Calculated properties

Zr₃V₂Zn (P4/mmm, No. 123)
functional: r²SCAN+D3(BJ)-ATM
remark: not the ground state; doubtful
volume of the unit cell (6 atoms): 108.2 Å³

Lu₄ZrO₄Se₄ (C2/m, No. 12)
functional: PBEsol
volume of the unit cell (Z = 2): 479.7 Å³

Li₂PdBi (F4̄3m, No. 216)
functional: r²SCAN+rVV10
volume of the unit cell: 273.3 Å³
number of atoms in the cell: 16

Ba₂Ni₂Pt (P3̄m1, No. 164)
functional: PET-OMat-S (machine-learned potential)
volume of the unit cell: 152.6 Å³
number of atoms in the cell: 5

SiH4 (I-42m)
functional: r²SCAN+D4
volume of the unit cell: 129.3 Å³
number of atoms in the cell: 10
volume per atom: 12.93 Å³

Li₂VTe₂ (P4̄m2, No. 115)
functional: PET-OMat-S (machine-learned potential)
volume of the unit cell (5 atoms): 133.4 Å³
volume per atom: 26.69 Å³

rock-salt germanium(II) selenide (Fm3̄m, No. 225)
functional: PBEsol
volume of the unit cell (8 atoms): 177.5 Å³

Sr₂MgAl₃ (R3̄m, No. 166)
functional: r2SCAN
volume of the unit cell (hexagonal axes, Z = 3): 452.0 Å³

BiSb₃S₄Te₂ (Cm, No. 8)
functional: r²SCAN+D3(BJ)
volume of the unit cell (20 atoms): 550.4 Å³
volume per atom: 27.52 Å³

Cs2CO3 (P21/c)
functional: revTPSS
volume of the unit cell (Z = 4): 529.4 Å³
volume per atom: 22.06 Å³

Ni₃InSn₂ (Cmmm, No. 65)
functional: r²SCAN+rVV10
volume of the unit cell (Z = 2): 201.6 Å³

Mg₂NiPdO₆ (R3, No. 146)
functional: PET-OMat-S (machine-learned potential)
volume of the unit cell (hexagonal axes, Z = 3): 307.2 Å³

ScHfSn (P4/nmm)
functional: HSE06
volume of the unit cell (6 atoms): 140.4 Å³

BaZnIn (C2/m, No. 12)
functional: PBEsol
volume of the unit cell: 331.4 Å³
number of formula units Z: 4

BaFe2Se3 (Pnma)
functional: BLYP
volume of the unit cell: 668.4 Å³
number of atoms in the cell: 24
volume per atom: 27.85 Å³

montroydite (mercury monoxide)
functional: PBEsol+D3(BJ)
remark: doubtful: it relaxed to a cell whose proportions differ from the given one's by over 8%
volume of the unit cell: 114.7 Å³
number of atoms in the cell: 8

LuScSe₂O₆F₂ (Pm, No. 6)
functional: SevenNet-l3i5 (machine-learned potential)
volume of the unit cell: 185.9 Å³
number of formula units Z: 1

MgHgSn2Sb4 (I-4)
functional: HSE06
volume of the unit cell: 1665 Å³
number of atoms in the cell: 48

TaNb3Mo4 (Pmmm)
functional: PBEsol
volume of the unit cell (8 atoms): 130.4 Å³
volume per atom: 16.30 Å³

indium(II) selenide (R3̄m, No. 166)
functional: r2SCAN
volume of the unit cell (hexagonal axes, 12 atoms): 405.5 Å³

FePt₅ (Cmmm, No. 65)
functional: HISS
volume of the unit cell: 177.2 Å³
number of formula units Z: 2

BaV₄C₄ (P4̄2m, No. 111)
functional: r2SCAN
volume of the unit cell (Z = 1): 128.8 Å³

TiTaSi₄ (C2/m, No. 12)
functional: PET-OMAD-S (machine-learned potential)
volume of the unit cell: 342.0 Å³
number of formula units Z: 4
volume per atom: 14.25 Å³

Sc₄Rh₃Cu (Im3̄m, No. 229)
functional: r2SCAN
volume of the unit cell: 266.4 Å³
number of atoms in the cell: 16
volume per atom: 16.65 Å³

GePbCSn (Pmm2)
functional: PET-MAD-S 1.6 (machine-learned potential)
remark: doubtful: it relaxed to a cell whose proportions differ from the given one's by over 8%
volume of the unit cell (Z = 1): 93.45 Å³

Tl4OF2 (I-42m)
functional: r²SCAN+rVV10
volume of the unit cell (Z = 2): 314.6 Å³
volume per atom: 22.47 Å³

RbCuMnTe2 (I-4m2)
functional: r²SCAN+rVV10
volume of the unit cell (Z = 2): 280.3 Å³
volume per atom: 28.03 Å³

Li₆CdCl₈ (Fm3̄m, No. 225)
functional: PBE
volume of the unit cell: 1145 Å³
number of atoms in the cell: 60

Mg₂Ir₃Ga (R3̄m, No. 166)
functional: r2SCAN
volume of the unit cell (hexagonal axes, 18 atoms): 289.7 Å³

MnPdGa₂ (P4/mmm, No. 123)
functional: MACE-MPA-0 (machine-learned potential)
remark: not the ground state
volume of the unit cell (Z = 1): 57.86 Å³

Sc₂FeAl₄Ge₂ (I4/mmm, No. 139)
functional: r2SCAN
volume of the unit cell: 305.1 Å³
number of formula units Z: 2

Ru4PdSi5 (P4/mmm)
functional: r²SCAN+SOC
volume of the unit cell (Z = 1): 126.8 Å³